DFT results

compound	symmetry	functional	result
tetragonal Nb3Si2	P4/mbm	SG4	unit cell volume (10 atoms) 155.7 Å³; volume per atom 15.57 Å³
tetragonal Cu4Ag	I4/m	SOGGA	cell volume V 123.2 Å³; number of atoms in the cell 10
Ti3Fe4Al	P4/mmm	r2SCAN	conventional cell volume (8 atoms) 98.88 Å³
monoclinic PtPd2Cd	C2/m	PET-MAD-S 1.6 (machine-learned potential)	unit cell volume (8 atoms) 128.1 Å³
CuAu-ordered Ga0.5Al0.5N	-	LDA	conventional cell volume (4 atoms) 42.74 Å³
orthorhombic BeCN2	Pbcm	r2SCAN	unit cell volume (Z = 4) 148.6 Å³
tetragonal AgInGeTe4	I-4	r2SCAN	unit cell volume (14 atoms) 484.5 Å³
pentlandite nonacobalt octasulfide	-	r2SCAN	unit-cell volume (Z = 4) 919.4 Å³
monoclinic NbMoS2Se2	Cm	GFN1-xTB (tight binding)	unit cell volume 204.7 Å³; number of atoms in the cell 12
monoclinic CsAgAlF6	C2	SOGGA	volume of the unit cell 328.1 Å³; number of formula units Z 2
orthorhombic ZnWTeO6	P21212	r2SCAN	unit cell volume 237.1 Å³; number of atoms in the cell 18; volume per atom 13.17 Å³
tetragonal TmB2C2	P4/mbm	r2SCAN	cell volume V 97.80 Å³; number of atoms in the cell 10